Simulation summary

compound, space group, case, method, remark, result
Fr5RbH6, No. 12, -, r²SCAN+rVV10, -, d_NN(Rb–H) 3.03 angstrom; d_NN(Fr–H) 3.16 angstrom
RuFeP2, P21/m, -, GGA-PBEsol, -, ΔE_f -0.69 eV per atom
Li3Mg5GeSb3, R3m, -, HSE, -, calculated minimum vertical gap between the valence and conduction bands 1.67 eV; bandgap calculated with spin–orbit coupling (SOC) 1.05 eV; calculated minimum direct band gap with spin-orbit coupling 1.55 eV
YMgCuGa, No. 216, -, r²SCAN, -, electronic DOS at the Fermi energy 0.31 per eV per atom
ordered Mg0.75Hg0.25Se, No. 215, at T = 300 K, r²SCAN+rVV10, -, cubic anharmonic force as a percentage of the harmonic force at classical thermal displacements 23; four-phonon percentage of the total scattering rate of heat-carrying phonons 27; percentage of κ_lat carried by phonon coherences 4
Ga6Te2Se3S, No. 8, "2D sheet, 2L", revTPSS, doubtful, surface ionization potential (IP) 5.55 eV
NiPtCu, No. 129, -, r²SCAN, -, shear modulus μ 75.0 GPa; E 201 GPa; Poisson's ratio 0.34; theoretical density 14 g/cm^3; bulk modulus under hydrostatic loading 208 GPa; universal anisotropy index A^U 2.4
Ga4SiSe4, No. 82, -, HSEsol, -, mean atomic volume 23.6 Å^3/atom
La2Ir4CuGa3, No. 115, -, r²SCAN, -, electronic DOS at the Fermi energy 0.41 per eV per atom
LiCa3OsO6, R-3c, "(10-11) surface, ending in half a plane of LiCa over O", r²SCAN, -, outward relaxation of surface Li atoms relative to the slab center -0.21 angstrom; outward relaxation of surface Ca atoms relative to the slab center -0.12 angstrom
Hf4Bi3, I-43d, -, r²SCAN, -, K_0 99 GPa
dicopper antimonide, No. 12, -, r²SCAN+rVV10, -, principal EFG component V_zz at the Sb site -5.63 ×10²¹ V/m²; EFG asymmetry (Sb) 0.77; absolute value of the nuclear quadrupole coupling constant of antimony 73.9 MHz; maximum antimony nuclear quadrupole resonance (NQR) frequency 20.3 MHz
NaUS4, No. 166, -, r²SCAN, -, ΔE_f -1.03 eV per atom
Zr2Pd3Cu2, C2/m, -, r²SCAN, -, absolute value of the nuclear quadrupole coupling constant of copper 7.68 MHz; maximum copper nuclear quadrupole resonance (NQR) frequency 4.41 MHz
ordered In0.5Al0.5P, No. 156, at 4 GPa, GGA-PBEsol, -, softest optical mode frequency at q = 0 (negative if unstable) 62.48 cm^-1; Tr(κ_L)/3 at 300 K 31.36 W m⁻¹ K⁻¹; lattice thermal conductivity perpendicular to the c axis at 300 K 34.95 W m⁻¹ K⁻¹; c-axis lattice thermal conductivity at 300 K 24.20 W m⁻¹ K⁻¹; average lattice thermal conductivity of the isotopically pure crystal at 300 K 31.45 W m⁻¹ K⁻¹
Sr2CuO2F, R-3m, -, r²SCAN, -, principal EFG component V_zz at the F site -1.83 ×10²¹ V/m²; EFG asymmetry (F) 0.00
RbHgFe2Br8, No. 2, -, r²SCAN+U+rVV10, -, d_NN(Fe–Br) 2.34 angstrom; d_NN(Hg–Br) 2.59 angstrom; d_NN(Rb–Br) 3.43 angstrom
cubic Laves phase HfCo2, -, "(110)-oriented surface, terminated by half a layer of Co over HfCo", r²SCAN, -, half the trace of the surface stress tensor (tensile positive) 1.6 N/m
Ti3VO8, No. 21, -, r²SCAN+U, -, mean atomic volume 11.5 Å^3/atom
barium hexathiohypodiphosphate, No. 14, "Br-for-S substitution (Br_S), 4e (0.31, 0.53, 0.25)", r²SCAN+rVV10 with HSE06 band edges, -, ε(+1/0) − E_v 2.13 eV; E_c − ε(+1/0) 2.17 eV; ε(0/−1) − E_v 2.22 eV; E_c − ε(0/−1) 2.08 eV
Sc2ZrNiAg2Al3, No. 38, -, r²SCAN, -, real part ε_1 of the complex permittivity for 633 nm light -2.1; ε″(633 nm) 17
yttrium diselenide, No. 14, -, HSE06+SOC, -, intrinsic thermopower along the third most conductive direction at 300 K -806 μV K⁻¹; intrinsic thermopower along the third most conductive direction at 600 K -495 μV K⁻¹; intrinsic thermopower along the third most conductive direction at 900 K -381 μV K⁻¹
HfFeRhAl, -, "(110) slab, t ≈ 9 Å, outermost Al atoms replaced with Ga", HSE12, doubtful, work function 4.11 eV
K6Na14ZnTl18, No. 200, -, r²SCAN, -, K 3p orbital occupancy per atom 6.0; K 3p-band center vs. VBM (occupied states) -15.60 eV; Zn 3d orbital occupancy per atom 10; Zn 3d-band center vs. VBM (occupied states) -7.38 eV; Tl 6s orbital occupancy per atom 1.5; Tl 6s-band center vs. VBM (occupied states) -5.96 eV